{"compound": "(101)-oriented CaBe2Ge2-type PrNi2As2 surface", "system": "no spin", "method": "DFT-r2SCAN", "surface energy [J/m²]": 1.1}
{"compound": "tetragonal ordered In0.5Al0.5P", "space_group": "No. 115", "method": "DFT-r2SCAN", "lowest optical phonon at the zone centre (negative if imaginary) [cm⁻¹]": 108.3, "mean lattice thermal conductivity at 300 K [W/(m K)]": 38.64, "lattice thermal conductivity across the c axis at 300 K [W/(m K)]": 42.91, "lattice thermal conductivity along the c axis at 300 K [W/(m K)]": 30.11, "mean lattice thermal conductivity at 300 K with a single isotope of each element [W/(m K)]": 38.75}
{"compound": "tetragonal Pd6ZnBi", "space_group": "No. 123", "system": "Mg substituting for Bi, 1 in 4", "method": "DFT-r2SCAN", "substitution energy [eV]": -0.7}
{"compound": "MgGdAg", "space_group": "P-62m", "system": "(10-10) surface, 13.2 Å film", "method": "DFT-HSE06", "remark": "not the ground state", "calculated band gap [eV]": 0.0}